Computed values

orthorhombic BaNiScS3 in Cmcm, No. 63 by DFT (r2SCAN) => formation energy -1.83 eV atom⁻¹
In4Sn3O12 in P1, at 600 K by DFT (r2SCAN) => median phonon mean free path for heat conduction 16 nm, median phonon group velocity (heat-carrying modes) 3.2 km/s, median τ of heat-carrying phonons 4.8 ps
trigonal SrMg2As2 (10-11) on cubic ZrO2 (110) by r2SCAN+rVV10 with HSE06 band edges => valence band offset of SrMg2As2 with respect to ZrO2 3.07 eV, conduction band offset of SrMg2As2 with respect to ZrO2 -0.0661 eV
anatase titanium dioxide, self-localized electron by DFT (r2SCAN) (remark: no self-trapped carrier was found) => energy gain of the trapped state over the delocalized state 0.00 eV
ZnInGaO4 in R3m by DFT (r2SCAN) => average electron effective mass 0.23 m_0 [lab value: ZnInGaO4 (amorphous): electron mass = 0.34 m_e]
orthorhombic Y6RhZn5 in Cmmm, No. 65, (010) surface, 14.8 Å thick film by DFT-PBEsol => E_surf 1.21 J/m^2
hexagonal EuGe3 in P63/mmc, No. 194 by DFT (r2SCAN) => formation energy -0.36 eV atom⁻¹
tetragonal HfGeO4 (hafnium germanate) in I41/amd, No. 141 by DFT (r2SCAN) => density 7.52 g cm⁻³, E_hull (compound itself excluded from the hull) 20 meV atom⁻¹, cohesive energy Ec 6.41 eV atom⁻¹
monoclinic NaEr(PO4)F in C2/m, No. 12 by DFT (r2SCAN) => formation energy -3.24 eV atom⁻¹
delafossite AgRhO2 in R-3m by r2SCAN + SOC (remark: The undoped crystal's own electrons and holes change the coefficient by 10 μV/K or more up to 10¹⁸ per cm³ at 600 K and up to 10¹⁹ at 900 K, and the second set's often at heavier doping and lower temperature too. Those values, of which some even have their sign reversed, hang on the gap, and on giving electrons and holes the same relaxation time. r2SCAN usually makes a gap too narrow. HSE06 gives these bands a gap of 2.12 eV) => Seebeck coefficient Sa of the undoped material at 600 K -474 uV/K, Seebeck coefficient Sa of the undoped material at 900 K -353 uV/K, undoped c-axis Seebeck coefficient at 600 K -524 uV/K, undoped c-axis Seebeck coefficient at 900 K -357 uV/K
rhombohedral ordered GeTe0.5Se0.5 in R3m, No. 160, T = 600 K by r2SCAN+rVV10 => median vg of heat-carrying phonons along the direction of lowest κ 0.88 km/s, median phonon lifetime (heat-carrying modes, minimum-κ direction) 6.9 ps
tetragonal MnNiCd6 in I4/mmm, No. 139, at a pressure of 12 GPa by PET-OMat-S (machine-learned potential) (remark: doubtful) => cell volume per atom 16.5 Å3/atom
monoclinic K2Ag2ThS4 in C2/m, No. 12 by SevenNet-l3i5 (machine-learned potential) => formation energy -1.20 eV atom⁻¹
orthorhombic V3Ir2Pt in Imma, No. 74 by DFT (r2SCAN) => V 3d contribution to N(EF) in states per eV per V atom 1.06, Ir 5d contribution to N(EF) in states per eV per Ir atom 0.30, Pt 5d contribution to N(EF) in states per eV per Pt atom 0.20
rhombohedral NaYO2 (sodium yttrium oxide) in R-3m, No. 166 by DFT (r2SCAN) => calculated band-gap energy 5.16 eV
ZnV2O6 in P-1, holes by HSE06 + SOC => Seebeck coefficient at 900 K and a carrier concentration of 1e+18 cm⁻³ 801 uV/K, Seebeck coefficient at 900 K and a carrier concentration of 1e+19 cm⁻³ 603 uV/K, Seebeck coefficient at 900 K and a carrier concentration of 1e+20 cm⁻³ 405 uV/K, Seebeck coefficient at 900 K and a carrier concentration of 1e+21 cm⁻³ 209 uV/K